Crystal, Space group, System, Functional, Remark, Result
Sr2PtH4, I4/mmm, -, SevenNet-l3i5 (machine-learned potential), -, lowest optical phonon frequency at Γ (imaginary shown as negative) 64.55 cm⁻¹
Ag1 In3 P2 Te2, #115, -, r2SCAN+SOC, "The undoped crystal's own electrons and holes change the coefficient by 10 μV/K or more up to 10¹⁹ per cm³ at 600 K and up to 10²⁰ at 900 K, and the second set's often at heavier doping and lower temperature too. Those values, of which some even have their sign reversed, hang on the gap, and on giving electrons and holes the same relaxation time. r2SCAN usually makes a gap too narrow. HSE06 gives these bands a gap of 0.60 eV", Seebeck coefficient α at 300 K without doping -308 μV K⁻¹; Seebeck coefficient α at 600 K without doping -162 μV K⁻¹; Seebeck coefficient α at 900 K without doping -111 μV K⁻¹
Mo3Se3I, R-3, "neutral Mo interstitial, 28-atom cell, from the pure elements", DFT-r2SCAN, -, energy of formation 1.61 eV
BaTiOF4, Pbcn, -, DFT-HSE06, -, calculated VBM–CBM gap 5.06 eV
La2Au4Sn3Ge (lanthanum gold tin germanide), #115, -, DFT-r2SCAN, -, crystal density 10.5 g/cm^3
Ca3 Cl2 Fe2 O5, #139, -, WC, -, net magnetization 0.65 μB/atom
stannite Ag2ZnSnS4, -, "Nb_Ag defect, 1 out of 10", DFT-HSE06, -, calculated widest gap in the density of states around E_F 0.834 eV; calculated ε(lowest unoccupied) − ε(highest occupied) 0.000 eV
intermetallic Pd3AgCu2, #123, -, DFT-HSE06, -, lowest optical phonon frequency at Γ (imaginary shown as negative) 93.83 cm⁻¹